## Hf$_{3}$C$_{2}$O in C2/m, wavelength: 633, thickness: 10
PBEsol, for the best-conducting or the mean polarisation results
remark: above a zero of ε1 at 2.32 eV that is too damped to count
lowest plasmon excitation energy (polarization-averaged or polarized along the best-conducting direction): 19.29 eV

## MgSc$_{3}$CO$_{3}$ in Pm-3m
r2SCAN, for the best-conducting or the mean polarisation results
lowest plasmon excitation energy (polarization-averaged or polarized along the best-conducting direction): 1.87 eV

## BaIn$_{2}$Ge$_{2}$ in P-3m1
r2SCAN, for the best-conducting or the mean polarisation results
remark: above a zero of ε1 at 0.50 eV that is too damped to count
lowest plasmon excitation energy (polarization-averaged or polarized along the best-conducting direction): 11.86 eV

## Mg$_{2}$CuGa$_{4}$ in P4/mmm
r2SCAN, for the best-conducting or the mean polarisation results
lowest plasmon excitation energy (polarization-averaged or polarized along the best-conducting direction): 13.76 eV

## Sc4C2As in Cmcm, wavelength: 633, thickness: 10
PBEsol, for the best-conducting or the mean polarisation results
remark: above a zero of ε1 at 0.51 eV that is too damped to count
lowest plasmon excitation energy (polarization-averaged or polarized along the best-conducting direction): 16.87 eV

## Zr3Cu4Si2 in P-62m
r2SCAN, for the best-conducting or the mean polarisation results
remark: above a zero of ε1 at 1.18 eV that is too damped to count
lowest plasmon excitation energy (polarization-averaged or polarized along the best-conducting direction): 16.13 eV

## BiSc$_{4}$Te$_{3}$ in P6$_{3}$/mmc
r2SCAN, for the best-conducting or the mean polarisation results
remark: above a zero of ε1 at 1.36 eV that is too damped to count
lowest plasmon excitation energy (polarization-averaged or polarized along the best-conducting direction): 16.23 eV

## Y$_{4}$Ni$_{3}$Al$_{16}$ in P4/mmm
r2SCAN, for the best-conducting or the mean polarisation results
remark: above a zero of ε1 at 0.59 eV that is too damped to count
lowest plasmon excitation energy (polarization-averaged or polarized along the best-conducting direction): 15.46 eV

## K$_{4}$Bi$_{2}$O in I4/mmm
r2SCAN, for the best-conducting or the mean polarisation results
lowest plasmon excitation energy (polarization-averaged or polarized along the best-conducting direction): 3.68 eV

## LiSrO in P4/nmm
r2SCAN, for the best-conducting or the mean polarisation results
lowest plasmon excitation energy (polarization-averaged or polarized along the best-conducting direction): 2.10 eV

## Ti$_{5}$NbMn$_{4}$ in P4/mmm
r2SCAN, for the best-conducting or the mean polarisation results
remark: above a zero of ε1 at 1.60 eV that is too damped to count
lowest plasmon excitation energy (polarization-averaged or polarized along the best-conducting direction): 9.98 eV